Simulation summary

With r2SCAN+U, quasi-harmonic to first order, at constant pressure, with the electrons' part, if any, we obtain for orthorhombic V$_2$CoMg$_2$O$_8$ in Cmce, no. 64 a r2SCAN+U isobaric heat capacity at 300 K of 238 J/(mol K). With r2SCAN+U, quasi-harmonic to first order, at constant pressure, with the electrons' part, if any, we obtain for α-MnSe a r2SCAN+U isobaric heat capacity at 300 K of 49.6 J/(mol K). Measurements on MnSe (Fm-3m) find a heat capacity of 51 J/(mol K) (298 K). With r2SCAN+U, quasi-harmonic to first order, at constant pressure, with the electrons' part, if any, we obtain for rhombohedral CrLi$_3$F$_6$ in R3, no. 146 a r2SCAN+U isobaric heat capacity at 300 K of 210 J/(mol K). With r2SCAN+U, quasi-harmonic to first order, at constant pressure, with the electrons' part, if any, we obtain for monoclinic TiRh$_2$MgO$_6$ in Pc, no. 7 a r2SCAN+U isobaric heat capacity at 300 K of 185 J/(mol K). With r2SCAN+U, quasi-harmonic to first order, at constant pressure, with the electrons' part, if any, we obtain for orthorhombic Fe$_{10}$Sr$_{10}$O$_{29}$ in Pmmm, no. 47 a r2SCAN+U isobaric heat capacity at 300 K of 1063 J/(mol K). With r2SCAN+U, quasi-harmonic to first order, at constant pressure, with the electrons' part, if any, we obtain for orthorhombic TiPt$_2$O$_6$ in P2$_1$2$_1$2, no. 18 a r2SCAN+U isobaric heat capacity at 300 K of 162.0 J/(mol K). With r2SCAN+U, quasi-harmonic to first order, at constant pressure, with the electrons' part, if any, we obtain for monoclinic Mo$_2$Si$_2$O$_7$ in P2$_1$/c, no. 14 a r2SCAN+U isobaric heat capacity at 300 K of 184 J/(mol K). Calculations on triclinic NiNa$_4$O$_4$ in P-1, no. 2 with r2SCAN+U, quasi-harmonic to first order, at constant pressure, with the electrons' part, if any yield a r2SCAN+U isobaric heat capacity at 300 K of 193.5 J/(mol K). With r2SCAN+U, quasi-harmonic to first order, at constant pressure, with the electrons' part, if any, we obtain for orthorhombic CrBO$_3$ in Pnma, no. 62 a r2SCAN+U isobaric heat capacity at 300 K of 75.0 J/(mol K). Calculations on orthorhombic perovskite CrCaO$_3$ with r2SCAN+U, quasi-harmonic to first order, at constant pressure, with the electrons' part, if any yield a r2SCAN+U isobaric heat capacity at 300 K of 98.0 J/(mol K). Calculations on double perovskite WNiCa$_2$O$_6$ with r2SCAN+U, quasi-harmonic to first order, at constant pressure, with the electrons' part, if any yield a r2SCAN+U isobaric heat capacity at 300 K of 197 J/(mol K). With r2SCAN+U, quasi-harmonic to first order, at constant pressure, with the electrons' part, if any, we obtain for Ba3NiTa2O9 in P-3m1 a r2SCAN+U isobaric heat capacity at 300 K of 309 J/(mol K). With r2SCAN+U, quasi-harmonic to first order, at constant pressure, with the electrons' part, if any, we obtain for MnTiO4 in Cmmm a r2SCAN+U isobaric heat capacity at 300 K of 108.6 J/(mol K). Calculations on BaMn2O3 in Immm with r2SCAN+U, quasi-harmonic to first order, at constant pressure, with the electrons' part, if any yield a r2SCAN+U isobaric heat capacity at 300 K of 132.6 J/(mol K). Calculations on monoclinic BaMn$_2$O$_9$P$_2$ in C2, no. 5 with r2SCAN+U, quasi-harmonic to first order, at constant pressure, with the electrons' part, if any yield a r2SCAN+U isobaric heat capacity at 300 K of 239 J/(mol K). Calculations on rhombohedral Ni$_4$MgO$_8$ in R-3m, no. 166 with r2SCAN+U, quasi-harmonic to first order, at constant pressure, with the electrons' part, if any yield a r2SCAN+U isobaric heat capacity at 300 K of 225 J/(mol K).